{"formula": "monoclinic Au8Pd3", "sg": "C2/m", "xc": "LDA", "DOS near E_F (about ±0.4 eV) [states/eV per atom]": 0.311}
{"formula": "tetragonal BFe2", "xc": "revTPSS", "length of lattice vector a [Å]": 5.005, "unit cell dimension c [Å]": 4.191, "expt.": "a = 5.11 Å (body-centered tetragonal)"}
{"formula": "tetragonal As4CdGa2Sn", "sg": "I-4", "xc": "r2SCAN+rVV10", "compression modulus [GPa]": 66}
{"formula": "tetragonal FeMoTa", "sg": "P4/nmm", "xc": "r2SCAN", "tantalum 5d density of states at the Fermi energy per eV per tantalum atom": 0.47, "molybdenum 4d density of states at the Fermi energy per eV per molybdenum atom": 0.34, "iron 3d density of states at the Fermi energy per eV per iron atom": 0.45}
{"formula": "orthorhombic BaAuCmSe3", "sg": "Cmcm", "xc": "r2SCAN+rVV10", "Cm-site μ_spin magnitude (incl. SO coupling) [μ_B]": 6.57}
{"formula": "AlO3Sc perovskite", "sg": "Pnma", "case": "substitutional Hf on the Al site, substitution level 1/8", "xc": "v2-sregTM", "remark": "doubtful: differences from other cells or methods may come from unequal k-meshes, smearings or other settings", "largest atomic spin magnetic moment [μ_B]": 0.278}
{"formula": "monoclinic NaNbS6", "sg": "Cc", "case": "neutral Na vacancy, cell size N_atoms = 32", "xc": "PBEsol", "calculated largest energy gap near the Fermi level [eV]": 1.424, "calculated gap between the highest occupied and lowest unoccupied levels [eV]": 0.145}
{"formula": "Al4N3P", "sg": "R3m", "xc": "PET-OMat-S (machine-learned potential)", "Voigt–Reuss–Hill shear modulus [GPa]": 78.82, "polycrystalline Young's modulus (Hill) [GPa]": 199.2, "elastic stiffness constant C11 [GPa]": 242.0, "elastic stiffness constant C12 [GPa]": 68.32, "elastic stiffness constant C13 [GPa]": 82.22, "elastic stiffness constant C33 [GPa]": 330.9}
{"formula": "marcasite-type FeSe2", "case": "n-type conduction", "xc": "r2SCAN + SOC", "remark": "The undoped crystal's own electrons and holes change the coefficient by 10 μV/K or more up to 10¹⁸ per cm³ at 600 K and up to 10¹⁹ at 900 K, and the second set's often at heavier doping and lower temperature too. Those values hang on the gap, and on giving electrons and holes the same relaxation time. r2SCAN usually makes a gap too narrow", "Seebeck coefficient at 300 K and a carrier concentration of 1e+18 cm⁻³ [μV/K]": -638, "Seebeck coefficient at 300 K and a carrier concentration of 1e+19 cm⁻³ [μV/K]": -441, "Seebeck coefficient at 300 K and a carrier concentration of 1e+20 cm⁻³ [μV/K]": -255, "Seebeck coefficient at 300 K and a carrier concentration of 1e+21 cm⁻³ [μV/K]": -116}
{"formula": "tetragonal AgMg2Pd", "sg": "P4/mmm", "xc": "r2SCAN", "E_form [eV atom⁻¹]": -0.5}
{"formula": "Pd0.5Pt1.5Al3", "sg": "P-3m1", "case": "random mixed crystal", "xc": "r2SCAN", "energy of mixing [meV per atom]": -0.9, "regular-solution coefficient of the mixing energy [eV per shared site]": -0.012, "ρ_calc [g cm⁻³]": 8.90, "relative volume of mixing ΔV_mix/V_Vegard [%]": 0.0}
{"formula": "hexagonal AsYZn", "sg": "P-6m2", "xc": "PBEsol", "ρ × λ parallel to the c axis [10⁻¹⁶ Ω m²]": 59.12, "ν_VRH": 0.289, "longitudinal sound speed in the polycrystalline material [km/s]": 4.578, "aggregate shear-wave velocity V_S [km/s]": 2.495, "θ_D from elastic constants [K]": 308.8}
{"formula": "orthorhombic IrSZr3", "sg": "Cmcm", "case": "(130) surface plane, ZrIr termination above 2 Zr", "xc": "r2SCAN", "displacement of surface zirconium atoms away from the middle of the slab [Å]": -0.32, "displacement of surface iridium atoms away from the middle of the slab [Å]": -0.30}
{"formula": "CsKLiInCl6", "sg": "P3m1", "xc": "r2SCAN+D3(BJ)-ATM", "electron band mass [m_0]": 0.69}
{"formula": "orthorhombic CoPtSi2", "sg": "Pmc21", "xc": "PBEsol", "E_form [eV atom⁻¹]": -0.7}
{"formula": "rhombohedral F12Rb2ScV3", "sg": "R-3m", "xc": "r2SCAN + SOC", "μ_orb of V (spins ∥ c) [μ_B]": -0.022, "orbital contribution to the V magnetic moment with spins oriented along the a axis [μ_B]": -0.039}
{"formula": "kesterite Ag2Se4SiZn", "case": "substitutional Al on the Zn site", "xc": "HSE06", "(+/0) thermodynamic transition level above the valence band edge [eV]": 1.95, "(+/0) thermodynamic transition level below the conduction band edge [eV]": 0.02}
{"formula": "orthorhombic IrMoNbRh", "sg": "Pmmm", "xc": "r2SCAN", "D(E_F) [per eV per atom]": 0.74}
{"formula": "rhombohedral B2CoGaO6", "sg": "R-3", "case": "T = 600 K", "xc": "r2SCAN+U", "κ_L [W m⁻¹ K⁻¹]": 13, "lattice thermal conductivity without isotope scattering [W m⁻¹ K⁻¹]": 13, "lattice thermal conductivity κ_L for 100 nm grains [W m⁻¹ K⁻¹]": 8.9, "lattice thermal diffusivity [mm²/s]": 3.1, "C_V/V [MJ/(m³ K)]": 4.19, "heat-capacity-weighted anharmonic phonon linewidth as a percentage of frequency": 1.9}
{"formula": "AgBS2", "sg": "C2/c", "xc": "r2SCAN+rVV10", "effective mass of holes at 12° to the a-axis [m_0]": 0.50, "valence-band hole effective mass at an angle of 12° to the reciprocal axis c* [m_0]": 0.60, "hole mass along the b-axis [m_0]": 1.6}
{"formula": "monoclinic Na2Cm(CO3)(PO4)", "sg": "P21/m", "xc": "r2SCAN", "E_hull [meV per atom]": 47, "cohesive energy of the solid [eV atom⁻¹]": 5.54, "ρ_calc [g cm⁻³]": 4.41, "total magnetic moment [μB per formula unit]": 0.00, "formation energy with SOC [eV atom⁻¹]": -2.463}
{"formula": "tetragonal Cl7Cs3Ir", "sg": "P4/mbm", "xc": "r2SCAN+rVV10", "magnetic moment [μB/atom]": 0.0}
{"formula": "Hf2GaSi", "sg": "Amm2", "xc": "r2SCAN", "ρ_calc [g cm⁻³]": 10.69, "E_compound − E_competing phases [meV per atom]": 9, "cohesive energy of the solid [eV atom⁻¹]": 5.81, "density of states at the Fermi level [per eV per atom]": 0.38}
{"formula": "cubic LaMn3O12Ti4", "sg": "Im-3", "xc": "r2SCAN+U", "net magnetization [T]": 0.85, "spin polarization P at the Fermi energy [%]": 99}